Computed values

- Hf2W3Si4 (P21/c): r²SCAN unscreened plasma frequency 3.28 eV, Fermi-surface rms average of v_F 3.50 ×10⁵ m/s, resistivity–mean free path product (ρλ) 17.0 ×10⁻¹⁶ Ω m², plasma frequency along the direction where it is lowest 2.99 eV, maximum Drude plasma frequency 3.53 eV, product of resistivity and electron mean free path along the most favourable axis 15.3 ×10⁻¹⁶ Ω m²
- Au4GaHf (Cmmm): r²SCAN unscreened plasma frequency 4.58 eV, Fermi-surface rms average of v_F 8.02 ×10⁵ m/s, resistivity–mean free path product (ρλ) 20.7 ×10⁻¹⁶ Ω m², plasma frequency along the direction where it is lowest 3.42 eV, maximum Drude plasma frequency 5.14 eV, product of resistivity and electron mean free path along the most favourable axis 15.9 ×10⁻¹⁶ Ω m²